1. In2BiTe3 [#71]: r²SCAN+rVV10 energy above hull 59 meV/atom, cohesive energy 2.87 eV/atom, states at Fermi level 0.46 per eV per atom, unenhanced Sommerfeld coefficient 6.54 mJ/(mol K²), density 7.23 g/cm³, formation energy with spin-orbit coupling -0.299 eV/atom
2. Ag2AuSb [I4/mmm]: DFT-r2SCAN energy above hull 102 meV/atom, cohesive energy 2.88 eV/atom, states at Fermi level 0.33 per eV per atom, unenhanced Sommerfeld coefficient 3.12 mJ/(mol K²), density 11.43 g/cm³, formation energy with spin-orbit coupling 0.055 eV/atom